Simulation summary

Compound, Space group, Case, Theory, Remark, Result, experiment
Bi₂AuS₃F, "P2₁/m, No. 11", -, rev-vdW-DF2, doubtful: it includes the strain energy of another functional's geometry, formation enthalpy -0.65 eV per atom, -
C₁₄H₁₀O₈, "C2/c, No. 15", -, r2SCAN+rVV10 shifted to the HSE06 gap, -, theoretical offset of the absorption onset above the band gap 0.11 eV; α_dir(589 nm) 0.81 per μm; limiting efficiency of a 0.5-micrometre-thick solar cell based on the direct absorption spectrum 18.5 %, -
CoTlF₅, "C2/c, No. 15", -, r2SCAN+U, -, formation enthalpy -2.14 eV per atom, -
Pd₂Ni₂TiZr₂As₄, "Pm, No. 6", -, DFT-r2SCAN, -, elastic constant C44 71.7 GPa; elastic constant C55 61.2 GPa; elastic constant C66 73.0 GPa; elastic constant C15 -5.1 GPa; elastic constant C25 4.1 GPa; elastic constant C35 -9.5 GPa, -
Ga₄IrLa, "Cmcm, No. 63", -, DFT-r2SCAN, -, "plasma frequency ωp 4.27 eV; r.m.s. Fermi speed 6.69 ×10⁵ m/s; bulk resistivity × electron mean free path 19.0 ×10⁻¹⁶ Ω m²; ħω_p,min 2.93 eV; maximum plasma energy ħω_p 5.37 eV; product of bulk resistivity and mean free path (ρ0λ) along the optimal axis 11.7 ×10⁻¹⁶ Ω m²", -
Nb₃K₂O₅Cl₇, "C2/c, No. 15", -, DFT-r2SCAN, -, vibrational free energy at 50 K 44 meV atom⁻¹; vibrational free energy at 100 K 39 meV atom⁻¹; vibrational free energy at 200 K 20 meV atom⁻¹; vibrational free energy at 298 K -8 meV atom⁻¹; vibrational free energy at 600 K -136 meV atom⁻¹; vibrational free energy at 1000 K -362 meV atom⁻¹, -
ZnSr, "Cmcm, No. 63", -, DFT-r2SCAN, -, elastic constant C55 13.0 GPa; elastic constant C66 16.8 GPa, -
amorphous Ta52Ga26Ti22 oxide, -, -, r2SCAN+rVV10, a learned potential made the glass, density d 6.38 g cm⁻³, -
CaLaNiZn, Amm2, -, DFT-r2SCAN, -, Ca 3d projected DOS at the Fermi level (states/eV per Ca atom) 0.40; La 5d projected DOS at the Fermi level (states/eV per La atom) 0.95; La 4f projected DOS at the Fermi level (states/eV per La atom) 0.075; Ni 3d projected DOS at the Fermi level (states/eV per Ni atom) 0.29; Zn 3d projected DOS at the Fermi level (states/eV per Zn atom) 0.006, -
KAuCl4, P21/c, -, r2SCAN+rVV10, -, elastic constant C46 -0.1 GPa, -
Ti3P, P42/n, partner: sapphire(0001), "a learned potential, on a structure that it relaxed and DFT didn't", -, "work of adhesion to the (0001) sapphire surface by machine-learned force field (MLFF-optimised structure, not DFT-optimised) 1.62 J m⁻²; MLIP wetting ratio on sapphire(0001) (MLIP-relaxed structure, no DFT relaxation) 0.35; γ_int with sapphire(0001) (MLIP energy and geometry, not DFT-relaxed) 2.67 J m⁻²", -
h-RuZrAs, -, -, DFT-r2SCAN, -, real part of the dielectric function at 633 nm 12; imaginary permittivity ε″ at 633 nm 24, -
In4GeS3, Pmmn, -, r2SCAN+rVV10, -, "L* 66; CIELAB a* (+ red, − green) -1; colour coordinate b* -3; CIE 1976 a,b chroma 3", -
V2O3F, Amm2, -, DFT-HSE06, -, theoretical Eg^dir 2.17 eV, -
GaZn₄Ag, "F4̄3m, No. 216", -, DFT-r2SCAN, -, unscreened intraband plasma energy 6.85 eV; energy of the lowest-lying plasmon 11.96 eV; localized surface plasmon resonance quality factor −ε1/ε2 at 633 nm 0.94; solar energy absorption of an opaque layer 18 %; light transmittance τv of a 10 nm layer 12 %; mean interband ε″ (800–2500 nm) 96, -
NiBa₂F₆, "P3̄m1, No. 164", -, DFT-HSE06, -, unit cell dimension a 5.778 Å; c-axis lattice parameter 4.520 Å; ρ_calc 5.684 g cm⁻³; mean nearest-neighbor separation 2.180 Å, -
TiYGe, "I4/mmm, No. 139", -, DFT-r2SCAN, -, mean interband ε″ (800–2500 nm) 19, -
Gd2YNi3Al3, Amm2, -, DFT-r2SCAN, -, average Bader charge of Gd 1.32 e; average Bader charge of Y 1.55 e; average Bader charge of Ni -1.96 e; average Bader charge of Al 0.56 e, -
SnHgAg₂TeSe₃, "Cm, No. 8", -, r2SCANh, -, cell volume per atom 29.4 Å^3/atom, -
Rb2InAuH6, I4/mmm, -, DFT-PBEsol, -, formation enthalpy -0.08 eV per atom, -
Ni₇Y₃Si₂, "R3̄m, No. 166", -, DFT-r2SCAN, -, hyperbolic bandwidth 0.00 eV; mean interband ε″ (800–2500 nm) 41, -
Cu₈Sc, "I4/mmm, No. 139", -, DFT-r2SCAN, -, hyperbolic bandwidth 0.00 eV; mean interband ε″ (800–2500 nm) 47, -
hexagonal WSi2, P6222, -, DFT-r2SCAN, -, average high-frequency dielectric constant ε∞ 26.14, -
In7AlP6As2, R3m, "neutral P vacancy (site 6 of 6), 48-atom cell", DFT-PBEsol, doubtful, total magnetic moment per cell 0.210 μB; largest local spin magnetic moment μ_spin 0.015 μB, -
AlSbO₃, "R3̄, No. 148", -, r2SCAN+rVV10, -, Al-site Vzz 0.32 ×10²¹ V/m²; EFG asymmetry parameter η at the Al site 0.00; Al quadrupolar coupling constant CQ (absolute value) 1.13 MHz; maximum aluminum nuclear quadrupole resonance (NQR) frequency 0.340 MHz; Sb-site Vzz -37.7 ×10²¹ V/m²; EFG asymmetry parameter η at the Sb site 0.00, -
Ru₂Eu₅O₁₂, "C2/m, No. 12", at 300 K, DFT-r2SCAN, -, median mean free path Λ of thermal energy carriers 67 nm; v_median of heat-carrying phonons 2.7 km/s; median relaxation time of heat-carrying phonons 18 ps, -
scandium bromide, "P6₃/m, No. 176", -, MS0, -, theoretical E_gap 3.16 eV, "ScBr3 (R-3): optical gap 3.5 eV (p to d band edge, approximate, optical absorption)"
Sn₂InIr₂RhY₃, "Amm2, No. 38", -, DFT-r2SCAN, -, "plasma frequency ωp 3.41 eV; r.m.s. Fermi speed 3.47 ×10⁵ m/s; bulk resistivity × electron mean free path 17.0 ×10⁻¹⁶ Ω m²; ħω_p,min 2.87 eV; maximum plasma energy ħω_p 4.21 eV; product of bulk resistivity and mean free path (ρ0λ) along the optimal axis 12.3 ×10⁻¹⁶ Ω m²", -
Ni₉CrGe₂, "P4/mmm, No. 123", -, DFT-r2SCAN, -, shear modulus G 93 GPa; Young's modulus E 242 GPa, -
PuSrRbCl₆, "P3̄1c, No. 163", -, r2SCAN+rVV10, -, Pu-site μ_spin magnitude (incl. SOC) 4.55 μB; net spin magnetic moment including spin–orbit interaction 4.86 μB per formula unit, -
I4̄2d SiO₂(101) with a R3̄m KErTe₂(101̄4) overlayer, -, -, r2SCAN+rVV10 with HSE06 band edges, 4f levels left out, valence band discontinuity ΔEv (positive if higher in KErTe₂) 4.18 eV; conduction band discontinuity ΔEc (positive if higher in KErTe₂) -2.01 eV, -
PtFe₄Ti₅, "P4/mmm, No. 123", -, DFT-r2SCAN, -, Ti 3d projected DOS at the Fermi level (states/eV per Ti atom) 0.48; Fe 3d projected DOS at the Fermi level (states/eV per Fe atom) 0.61; Pt 5d projected DOS at the Fermi level (states/eV per Pt atom) 0.30, -